| formula | space group | system | functional | remark | result |
|---|---|---|---|---|---|
| cubic Sr<sub>4</sub>P<sub>2</sub>Te | Fd-3m, No. 227 | free holes | HSE06 + SOC | - | Seebeck coefficient S at T = 300 K and doping concentration 1e+18 cm⁻³ 710 μV/K; Seebeck coefficient S at T = 300 K and doping concentration 1e+19 cm⁻³ 511 μV/K; Seebeck coefficient S at T = 300 K and doping concentration 1e+20 cm⁻³ 313 μV/K; Seebeck coefficient S at T = 300 K and doping concentration 1e+21 cm⁻³ 112 μV/K |
| rhombohedral Co<sub>3</sub>CuSb<sub>12</sub> | R-3, No. 148 | - | hybrid DFT (HSE06) | - | theoretical band gap E<sub>g</sub> 0.00 eV |
| orthorhombic HfMn<sub>2</sub>Al<sub>10</sub> | Cmcm, No. 63 | - | DFT (r2SCAN) | - | Hf-5d N(E<sub>F</sub>) per eV per Hf atom 0.94; Mn-3d N(E<sub>F</sub>) per eV per Mn atom 1.11; Al-3p N(E<sub>F</sub>) per eV per Al atom 0.21 |
| monoclinic Li<sub>4</sub>ZnNpO<sub>6</sub> | C2, No. 5 | - | DFT (r2SCAN) | - | electron density-of-states effective mass 4.9 mₑ; N<sub>c</sub> at 300 K 2.8e+20 cm⁻³; gap to the next-higher conduction band in the same spin channel 0.10 eV; separation between the spin-up and spin-down conduction band minima 0.09 eV; hole density-of-states effective mass 34 mₑ; effective valence band density of states (300 K) 5e+21 cm⁻³ |
| triclinic AuGeTe | P1, No. 1 | - | r2SCAN+rVV10 | - | fraction of incident sunlight absorbed by an opaque specimen 52 %; light transmittance τ<sub>v</sub> of a 10 nm layer 22 %; width of the hyperbolic region 0.00 eV; average interband ε₂ between 800 and 2500 nm 14 |
| orthorhombic PdCu<sub>5</sub> | Cmmm, No. 65 | Zn<sub>Pd</sub> defect, 16.7% Zn substitution | DFT (PBEsol) | - | DOS within ~0.4 eV of E<sub>F</sub> 0.309 states/eV per atom |
| monoclinic SrPdAu<sub>11</sub> | C2/m, No. 12 | - | DFT (r2SCAN) | - | stiffness coefficient c<sub>46</sub> -3.4 GPa |
| CaAl2C2 | P-3m1 | at 4 GPa | PET-OMat-S+D3(BJ) (machine-learned potential) | - | V/N 12.4 Å³ per atom |
| monoclinic WGeAs (110) surface | C2/m, No. 12 | 12.1 Å thick layer | DFT (r2SCAN) | - | electron work function 4.95 eV |
| alpha-aluminium oxide | R-3c, No. 167 | (F<sub>O</sub> + Y<sub>Al</sub>) complex | hybrid DFT (HSE06) | - | total magnetisation (charge state +1) 0 μ_B; total magnetisation (charge state -1) 0 μ_B |
| orthorhombic K<sub>2</sub>CaCdBi<sub>2</sub> | Ibam, No. 72 | - | r2SCAN+rVV10 | - | size of the Ca NMR quadrupolar coupling C<sub>Q</sub> 1.12 MHz; highest zero-field quadrupole resonance frequency of the Ca nuclei 0.228 MHz; Cd-site V<sub>zz</sub> -2.88 ×10²¹ V/m²; asymmetry parameter of the electric field gradient at Cd 0.71; Bi-site V<sub>zz</sub> -44.1 ×10²¹ V/m²; asymmetry parameter of the electric field gradient at Bi 0.66 |
| triclinic Lu<sub>4</sub>Hf<sub>3</sub>O<sub>12</sub> | P-1, No. 2 | Hf<sub>i</sub> defect | hybrid DFT (HSE06) | - | (+4/+3) transition level above the valence band 4.01 eV; (+4/+3) transition level below the conduction band 2.19 eV; (+3/+2) triple donor level above the valence band 4.09 eV; (+3/+2) triple donor level below the conduction band 2.11 eV; (+2/+1) double donor level above the valence band 4.93 eV; (+2/+1) double donor level below the conduction band 1.27 eV |
| trigonal GdZr<sub>2</sub>Ni<sub>2</sub>RuSb<sub>3</sub> | P3m1, No. 156 | - | DFT (r2SCAN) | - | compression modulus 120 GPa |
| non-crystalline 94.2TiO<sub>2</sub>–5.8Ta<sub>2</sub>O<sub>5</sub> (mol%) | - | - | r2SCAN+rVV10 | a learned potential made the glass | k<sub>min</sub>(300 K) in the Cahill-Pohl model 1.1 W/m-K; high-temperature limit of the Cahill-Pohl minimum thermal conductivity 1.4 W/m-K; longitudinal acoustic velocity 6.02 km/s; transverse sound velocity 3.20 km/s |
| BiCo4O8 | C2/m | - | r2SCAN+U | - | electron effective mass m* 9.90 mₑ |
| Ti3Pd5 on AlP(110) | - | - | DFT (r2SCAN) | - | interface energy 0.47 J/m² |
| RbYSn2O6 | P21/c | - | hybrid DFT (HSE06) | - | theoretical band gap E<sub>g</sub> 2.90 eV |
| LaCuHf2N4 | Cmcm | interstitial H | hybrid DFT (HSE06) | - | (+1/0) donor level above the valence band 1.01 eV; (+1/0) donor level below the conduction band 0.00 eV |
| monoclinic Cs<sub>3</sub>Dy<sub>2</sub>YS<sub>6</sub> | C2/m, No. 12 | - | r2SCAN+rVV10 | - | Y-site V<sub>zz</sub> 2.38 ×10²¹ V/m²; asymmetry parameter of the electric field gradient at Y 0.01 |
| monoclinic Li<sub>3</sub>Al<sub>2</sub>RhO<sub>6</sub> | C2/m, No. 12 | - | r2SCAN shifted to the HSE06 gap | - | RI (λ = 589 nm, ⊥ ab plane) 1.85; index of refraction for a-polarized light (589 nm) 1.98; RI at 589 nm (along b) 1.98 |
| tetragonal AcCuGa<sub>6</sub> | P4/mmm, No. 123 | - | DFT (r2SCAN) | - | imaginary part of the interband dielectric function at 3 eV 22; imaginary part of the interband dielectric function at 5 eV 6.0 |
| tetragonal La<sub>2</sub>ZnAs<sub>4</sub> | P-4m2, No. 115 | - | DFT (r2SCAN) | - | closest Zn–As contact distance 2.51 Å; shortest As–As bond length 2.84 Å; closest La–As contact distance 3.07 Å |
| rhombohedral YBO<sub>3</sub> (yttrium borate) | R-3c, No. 167 | - | DFT (r2SCAN) | - | phonon contribution to the Helmholtz free energy (T = 50 K) 93 meV atom⁻¹; phonon contribution to the Helmholtz free energy (T = 100 K) 92 meV atom⁻¹; phonon contribution to the Helmholtz free energy (T = 200 K) 84 meV atom⁻¹; phonon contribution to the Helmholtz free energy (T = 298 K) 70 meV atom⁻¹; phonon contribution to the Helmholtz free energy (T = 600 K) -6 meV atom⁻¹; phonon contribution to the Helmholtz free energy (T = 1000 K) -156 meV atom⁻¹ |
| orthorhombic Y<sub>3</sub>Zn<sub>3</sub>Ga<sub>8</sub> | Immm, No. 71 | - | DFT (r2SCAN) | - | per-atom electron population of the occupied Y(4d) states 2.4; band center ε_4d − E<sub>F</sub> of occupied Y states -2.56 eV; per-atom electron population of the occupied Zn(3d) states 9.9; band center ε_3d − E<sub>F</sub> of occupied Zn states -7.85 eV; per-atom electron population of the occupied Ga(4s) states 1.1; band center ε_4s − E<sub>F</sub> of occupied Ga states -7.15 eV |